In experiments on CuMoO4 (P-1), the formation enthalpy is -226.6 kcal/mol. We ran r2SCAN+U on CuMoO4 (Cmcm, No. 63) and found that its energy of formation is -1.52 eV/atom.
When Tl2CdZnF6 (P4/mmm, No. 123) (under an applied pressure of 6 GPa) is calculated with r2SCAN meta-GGA, the volume is 14.6 Å³/atom.
When a zinc-on-silver antisite defect (Zn_Ag) in AgZnInSe3 (Cm, No. 8) (Δμ at the growth limit of lowest defect ΔHf) is calculated with r2SCAN+rVV10 with HSE06 band edges, the formation energy with Fermi level in mid gap is 0.22 eV.
We ran r2SCAN meta-GGA on ZrB2 on β-Ga2O3(100) and found that its interface energy is -1.63 J/m².
When Rb2Zn2AsSb (P-6m2) is calculated with PET-OMat-S (machine-learned potential), the volume is 32.3 Å³/atom.
We ran r2SCAN meta-GGA on Sn5Sb (P6/mmm, No. 191) and found that its width of hyperbolic range is 0.00 eV and its mean interband ε2 from 800 to 2500 nm is 42.
We ran SevenNet-l3i5 (machine-learned potential) on BeCd3Se2Te2 (Pmm2) and found that its energy of formation is -0.51 eV/atom.
We ran r2SCAN meta-GGA on Sr3Zn2Ga3 (Cmcm, No. 63) and found that its resistivity times mean free path along worst axis is 36.2 ×10⁻¹⁶ Ω m².
When a film of Y2BiO2 (001) on RuP2 (101) is calculated with r2SCAN+rVV10, the shortest distance across is 2.85 Å and the interface dipole is -0.69 eV.
We ran r2SCAN+SOC on conduction electrons in Ba2YInSe5 (Cmc21, No. 36) and found that its Seebeck coefficient at 600 K (doping 1e+18 per cm³) is -433 μV/K, its Seebeck coefficient at 600 K (doping 1e+19 per cm³) is -244 μV/K and its Seebeck coefficient at 600 K (doping 1e+20 per cm³) is -102 μV/K.
We ran r2SCAN+rVV10 on Nd3AgSiSe7 (P63) (remark: without LO-TO splitting) and found that its top optical phonon is 448 cm-1.
We ran r2SCAN+U on CaMgNiF6 (P-31c, No. 163) (calculated at 300 K) and found that its frequency below which heat is carried in 100 nm grains (50%) is 90 cm-1 and its frequency below which heat is carried in 100 nm grains (90%) is 240 cm-1.
When antiferroelectric NaCN is calculated with DFT (PBEsol), the volume is 15.6 Å³/atom.
When YFe2GeP (I4mm, No. 107) is calculated with r2SCAN meta-GGA, the site moments (Fe) is 2.57 μB and the site moments (Ge) is -0.05 μB.
When Na4La3CeS8 (R-3m, No. 166) (calculated at 600 K) is calculated with r2SCAN+rVV10, the frequency below which heat is carried in 100 nm grains (50%) is 66 cm-1 and the frequency below which heat is carried in 100 nm grains (90%) is 109 cm-1.
We ran HSE06 hybrid DFT on TlCrGeCl6 (P312) and found that its calculated least direct gap is 2.62 eV and its calculated band gap with spin-orbit coupling is 2.53 eV.
When the (010) surface of TiV15O24 (P1) (ending in 2 O over 2 V, 2 O, 2 V, 2 O, 2 O, 2 V, 2 O, 2 V, 2 O, 2 O, 2 V, 2 O, 2 V, 2 O, 2 O and TiV) is calculated with r2SCAN meta-GGA, the work function is 4.29 eV.
We ran r2SCAN meta-GGA on ScNiIrSi3 (I4/mmm, No. 139) and found that its states at the Fermi level per eV per atom of its element (Sc 3d) is 0.73, its states at the Fermi level per eV per atom of its element (Ni 3d) is 0.21, its states at the Fermi level per eV per atom of its element (Ir 5d) is 0.29 and its states at the Fermi level per eV per atom of its element (Si 3p) is 0.19.
When CuNiGe2O6 (C2/c, No. 15) is calculated with r2SCAN+U, the elastic constant (C46) is 29.3 GPa.
We ran r2SCAN meta-GGA on K4ScPu3O12 (Im-3m, No. 229) and found that its energy above hull is 46 meV/atom, its cohesive energy is 5.29 eV/atom, its density is 6.33 g/cm³ and its formation energy with spin-orbit coupling is -2.800 eV/atom.
When FePd4Au (Pmmm, No. 47) (+−+− spin arrangement) is calculated with mBEEF, the net moment is 0.00 μB/atom.
When WGeSi (C2/m) is calculated with OFR2 (remark: doubtful: it includes the strain energy of another functional's geometry), the energy of formation is -0.08 eV/atom.
When Sc3Ta2Pb2B8 (Pmmm, No. 47) is calculated with r2SCAN meta-GGA, the bulk modulus is 128 GPa.
When LiScSe2 (I41/amd, No. 141) (without spin polarization) is calculated with r2SCAN meta-GGA, the bulk modulus is 55 GPa.
When Rb2CdO2 (Pbcn) is calculated with r2SCAN meta-GGA, the calculated band gap is 1.83 eV.
When ZrNiSb (P-6m2, No. 187) is calculated with r2SCAN meta-GGA, the permittivity at 633 nm (ε1) is 8.8 and the permittivity at 633 nm (ε2) is 17.
When RbFeSeS (C2/m) is calculated with r2SCAN+rVV10, the mean Bader charge (Rb) is 0.84 e, the mean Bader charge (Fe) is 1.01 e, the mean Bader charge (Se) is -0.85 e and the mean Bader charge (S) is -0.99 e.
We ran HSE06+SOC on Pb2Te3 (C2/c, No. 15) and found that its undoped conductivity over relaxation time (best conducting, 300 K) is 0.0014 ×10¹⁸ per Ω m s, its undoped conductivity over relaxation time (best conducting, 600 K) is 0.22 ×10¹⁸ per Ω m s, its undoped conductivity over relaxation time (best conducting, 900 K) is 1.5 ×10¹⁸ per Ω m s, its undoped conductivity over relaxation time (second, 300 K) is 0.0010 ×10¹⁸ per Ω m s, its undoped conductivity over relaxation time (second, 600 K) is 0.19 ×10¹⁸ per Ω m s and its undoped conductivity over relaxation time (second, 900 K) is 1.3 ×10¹⁸ per Ω m s.
We ran r2SCAN meta-GGA on PdPt4Cu4 (I4/mmm) and found that its mean Bader basin volume (Pd) is 14.1 Å³, its mean Bader basin volume (Pt) is 16.5 Å³ and its mean Bader basin volume (Cu) is 10.8 Å³.
We ran r2SCAN+U on olivine Mn2GeO4 and found that its energy of formation is -2.01 eV/atom.
When hole carriers in MgZnPtO4 (Imma, No. 74) is calculated with HSE06+SOC, the Seebeck coefficient at 600 K (doping 1e+18 per cm³) is 669 μV/K, the Seebeck coefficient at 600 K (doping 1e+19 per cm³) is 471 μV/K, the Seebeck coefficient at 600 K (doping 1e+20 per cm³) is 276 μV/K and the Seebeck coefficient at 600 K (doping 1e+21 per cm³) is 109 μV/K.
We ran r2SCAN+U on Ti6VO12 (P1) and found that its energy of formation is -3.13 eV/atom.